Calculated properties

## La3PdPt2Sn3 (P-62m)
DFT-r2SCAN results
zz component of the La electric-field-gradient tensor in its principal axis system: -5.02 ×10²¹ V/m²
absolute value of eQV_zz/h at the lanthanum nucleus: 25.0 MHz
frequency of the uppermost La NQR line: 5.32 MHz
zz component of the Pd electric-field-gradient tensor in its principal axis system: 1.07 ×10²¹ V/m²
electric field gradient asymmetry η at the palladium nucleus: 0.00

## Zr2RhAu (P4/mmm)
DFT-r2SCAN results
zz component of the Zr electric-field-gradient tensor in its principal axis system: -0.76 ×10²¹ V/m²
electric field gradient asymmetry η at the zirconium nucleus: 0.00
absolute value of eQV_zz/h at the zirconium nucleus: 3.22 MHz
frequency of the uppermost Zr NQR line: 0.967 MHz
zz component of the Rh electric-field-gradient tensor in its principal axis system: 1.64 ×10²¹ V/m²
electric field gradient asymmetry η at the rhodium nucleus: 0.00

## Hf2NbC3 (Pnma)
DFT-r2SCAN results
zz component of the Nb electric-field-gradient tensor in its principal axis system: -2.20 ×10²¹ V/m²
electric field gradient asymmetry η at the niobium nucleus: 0.87
absolute value of eQV_zz/h at the niobium nucleus: 17.0 MHz
frequency of the uppermost Nb NQR line: 2.66 MHz

## Cu3NbSe2S2 (Cmm2)
DFT-r2SCAN results
zz component of the S electric-field-gradient tensor in its principal axis system: -4.24 ×10²¹ V/m²
electric field gradient asymmetry η at the sulfur nucleus: 0.08
absolute value of eQV_zz/h at the sulfur nucleus: 7.12 MHz
frequency of the uppermost S NQR line: 3.57 MHz